Calculated properties

formula & symmetry & system & theory & remark & result \\
\hline
SrPtZn & P63/mmc & on the lattice of BaPtZn & SCAN & - & calculated energy band gap 0.00 eV \\
PtTeS on MoSeS & - & - & r2SCAN+rVV10 with HSE06 band edges & this method failed a lab check: barrier for holes & valence band offset of the bottom layer with respect to the top layer 0.129 eV \\
tetragonal BaY$_4$Al$_5$ & P4/mmm, No. 123 & - & DFT (r2SCAN) & - & G 29.5 GPa; Young's modulus E 74.7 GPa; Poisson's ratio σ 0.27; ρ$_{calc}$ 4.10 g/cm3; bulk modulus under hydrostatic loading 53.4 GPa; A^U 4.4 \\
hexagonal LiErGe & P$\bar{6}$2m, No. 189 & - & DFT (r2SCAN) & may be too low, without LO-TO splitting & highest phonon frequency ω$_{max}$ 421 cm-1 \\
orthorhombic La$_4$CuN & Pmmn, No. 59 & - & DFT (r2SCAN) & - & ω$_p$ 2.57 eV; square root of the mean-square Fermi velocity 3.01 ×10⁵ m/s; λ × ρ$_0$ 23.8 ×10⁻¹⁶ Ω m²; lowest free-carrier plasma energy 2.25 eV; ω$_p$,max 2.94 eV; product of bulk resistivity and mean free path (ρ$_{0λ}$) along the optimal axis 18.3 ×10⁻¹⁶ Ω m² \\
Ca2ScTaN4 & P2/m & - & DFT (r2SCAN) & - & stiffness matrix element C$_{11}$ 384 GPa; stiffness matrix element C$_{12}$ 85.9 GPa; stiffness matrix element C$_{13}$ 79.4 GPa; stiffness matrix element C$_{22}$ 392 GPa; stiffness matrix element C$_{23}$ 77.1 GPa; stiffness matrix element C$_{33}$ 384 GPa \\
orthorhombic La$_2$Ni$_5$Ir$_5$ & Pmmm, No. 47 & - & DFT (r2SCAN) & - & DOS at E$_F$ with SOC 0.80 per eV per atom; cohesive energy including spin-orbit coupling 5.64 eV atom⁻¹ \\
rhombohedral Y$_2$Mg$_3$As$_2$N$_2$ & R$\bar{3}$m, No. 166 & - & r2SCAN+rVV10 & - & enthalpy of formation -1.00 eV atom⁻¹ \\